First-principles data

| compound | space group | functional | remark | result |
|---|---|---|---|---|
| Rb<sub>8</sub>O<sub>2</sub>Cl<sub>3</sub> | C2/m | r2SCAN+rVV10 | - | conventional cell volume (26 atoms) 1017 Å³; volume per atom 39.11 Å³ |
| KInW2O8 | P-3m1 | PET-OMat-S (machine-learned potential) | - | conventional cell volume (12 atoms) 228.7 Å³ |
| Ti2CoIr3 | R-3m | r²SCAN | - | conventional cell volume (hexagonal axes, 18 atoms) 265.7 Å³ |
| Cd<sub>2</sub>Mg<sub>2</sub>CsAs<sub>3</sub> | Pmmm | PET-MAD-S 1.6+D3(BJ) (machine-learned potential) | - | conventional cell volume 212.3 Å³; number of atoms in the cell 8; volume per atom 26.54 Å³ |
| LaYSe2 | P4/mmm | r²SCAN | - | conventional cell volume 105.1 Å³; number of formula units Z 1 |
| PbCdS<sub>2</sub> | Pmmn | LDA | - | conventional cell volume (Z = 2) 178.4 Å³ |
| Co<sub>11</sub>O<sub>15</sub>Te<sub>2</sub> | P-1 | r2SCAN+U+rVV10 | - | conventional cell volume 637.8 Å³; number of formula units Z 2 |
| RhAgF6 | R-3 | GGA-PBEsol | - | conventional cell volume (hexagonal axes) 324.1 Å³; number of formula units Z 3 |
| InGa3O6 | Cm | r²SCAN | - | conventional cell volume 233.6 Å³; number of atoms in the cell 20 |
| MoTaS<sub>4</sub> | Pmmn | PBE+D3(BJ) | - | conventional cell volume 216.5 Å³; number of formula units Z 2 |
| ZnTe | F-43m | HSE | - | conventional cell volume 231.7 Å³; number of formula units Z 4 |
| PdCo<sub>2</sub> | P-6m2 | EAM (force field) | - | conventional cell volume 75.33 Å³; number of formula units Z 2 |
| GaInRb<sub>2</sub>S<sub>4</sub> | P2/m | SevenNet-l3i5 (machine-learned potential) | - | conventional cell volume 196.7 Å³; number of formula units Z 1 |
| spinel MoNa<sub>2</sub>O<sub>4</sub> | - | GGA-PBEsol | - | conventional cell volume (56 atoms) 750.2 Å³ |
| Cu<sub>2</sub>CoSc<sub>3</sub> | Cmmm | r²SCAN | - | conventional cell volume (Z = 2) 198.4 Å³ |
| In<sub>2</sub>Cu<sub>2</sub>Au<sub>2</sub>TiHf | I-4 | BEEF-vdW | - | conventional cell volume 593.3 Å³; number of formula units Z 4 |
| CdYZn4 | P6/mmm | HISS | - | conventional cell volume (Z = 1) 112.2 Å³ |
| Sn<sub>3</sub>S<sub>2</sub>Se<sub>4</sub> | C2/m | MACE-MPA-0+D3(BJ) (machine-learned potential) | - | conventional cell volume 439.6 Å³; number of formula units Z 2 |
| PbZnTi<sub>4</sub>C<sub>2</sub> | P-6m2 | GGA-PBE | - | conventional cell volume 118.9 Å³; number of atoms in the cell 8 |
| HgMgSi<sub>2</sub>As<sub>4</sub> | I-4 | optB88-vdW | - | conventional cell volume 398.0 Å³; number of formula units Z 2; volume per atom 24.87 Å³ |
| V<sub>2</sub>NbC | Cmcm | rev-vdW-DF2 | - | conventional cell volume (Z = 4) 189.7 Å³; volume per atom 11.86 Å³ |
| Al<sub>7</sub>Ga<sub>2</sub>Mo<sub>2</sub> | C2/m | r²SCAN | - | conventional cell volume 350.9 Å³; number of atoms in the cell 22 |
| Co<sub>2</sub>Ni<sub>2</sub>Li<sub>3</sub>O<sub>8</sub> | P-1 | r2SCAN+U | - | conventional cell volume (Z = 1) 132.8 Å³ |
| hexagonal KVI₃ | P6₃/mmc, No. 194 | MACE-MPA-0 (machine-learned potential) | not the ground state | conventional cell volume (10 atoms) 394.8 Å³; volume per atom 39.48 Å³ |